With DFT-PBE, we obtain for RbY(TeO3)2 (Pnma) a calculated E_gap of 3.25 eV.
With DFT (r2SCAN), we obtain for tetragonal YbAuGaAl2 (I4mm, no. 107) a λ at the reflectance dip of 610 nm and a R at the reflectance dip of 49 %.
With r2SCAN+rVV10, we obtain for triclinic C12H6O4·2H2O (P-1, no. 2) an average net Bader charge per C atom of 0.26 e, an average net Bader charge per H atom of 0.43 e and an average net Bader charge per O atom of -1.24 e.
With r2SCAN+rVV10, we obtain for rhombohedral InS (R-3m, no. 166) (at 300 kelvin) a κph of 10 W/m·K, a κL (isotopically pure) of 10 W/m·K, a lattice thermal conductivity κL for 100 nm grains of 5.8 W/m·K, a thermal diffusivity of the lattice of 7.0 mm²/s, a ρc_v of 1.45 MJ/(m³ K) and a heat-capacity-weighted phonon–phonon linewidth in per cent of frequency of 0.68.
With r2SCAN+U shifted to the HSE06 gap, we obtain for KMnPO4 (P-1) an energy at which direct absorption first reaches 1 per micrometre of 5.60 eV, a calculated onset–gap separation (E_onset − E_gap) of 0.85 eV, an energy at which direct absorption first reaches 10 per micrometre of 7.01 eV, a direct-transition absorption coefficient α(589 nm) of 0.00 per μm and a maximum theoretical PV efficiency for a 0.5-micrometer-thick absorber (direct absorption only) of 0.0 %.
With DFT (r2SCAN), we obtain for orthorhombic La3SiN4F (Pnma, no. 62) a stiffness matrix element C11 of 233 GPa, a stiffness matrix element C12 of 102 GPa, a stiffness matrix element C13 of 81.1 GPa, a stiffness matrix element C22 of 253 GPa, a stiffness matrix element C23 of 113 GPa and a stiffness matrix element C33 of 174 GPa.
With HSE06 + SOC, we obtain for hole carriers in orthorhombic GaTaO4 (Cmmm, no. 65) a S at carrier concentration 1e+18 cm⁻³ and T = 600 K of 658 uV/K, a S at carrier concentration 1e+19 cm⁻³ and T = 600 K of 460 uV/K, a S at carrier concentration 1e+20 cm⁻³ and T = 600 K of 266 uV/K and a S at carrier concentration 1e+21 cm⁻³ and T = 600 K of 110 uV/K.
With r2SCAN with HSE06 band edges, we obtain for O on F's site in ZnTiF6 (R-3) (in the growth that favours it most) a formation energy at the VBM for charge state +1 of 0.17 eV, a formation energy at the VBM for charge state 0 of 1.99 eV and a formation energy at the VBM for charge state -1 of 5.24 eV.
With MACE-MPA-0+D3(BJ) (machine-learned potential), we obtain for monoclinic Cu2MgIn2Se5 (Cm, no. 8) an E_f of -0.56 eV/atom.
Calculations on trigonal SrCaPt2Ga2 (P-3m1, no. 164) with DFT (r2SCAN) yield a density of states at the Fermi level with spin-orbit coupling of 0.55 per eV per atom.
With r2SCAN with HSE06 band edges, we obtain for the beryllium self-interstitial in monoclinic LiBeN (P21/c, no. 14) (at the chemical potential limit most favorable to the defect) a formation energy with the Fermi level at midgap of 1.39 eV.
With B3PW91, we obtain for orthorhombic LiMgInO3 (Imm2, no. 44) a calculated largest energy gap near the Fermi level of 4.464 eV and a calculated energy gap between occupied and unoccupied states of 4.464 eV.
With DFT (LDA), we obtain for monoclinic Li3NiCoMnO6 (C2, no. 5) a μ_spin(Ni) of 1.38 μB and a μ_spin(Mn) of 2.25 μB.
With DFT (r2SCAN), we obtain for the (01-12) surface of Sc2ZrN2Se (P-3m1) a surface energy σ of 0.98 J m-2.
Calculations on Na3Ti2O2(PO4)2F (Fmm2) with DFT (r2SCAN) yield an atomic volume of 12.1 A^3/atom.
Calculations on a neutral vacant silver site in triclinic Ba4PtAg2 (P-1, no. 2) (35-atom cell, μi = μi(pure element)) with hybrid DFT (HSE06) (remark: doubtful: it includes the strain energy of another functional's geometry) yield an E_f of 0.53 eV.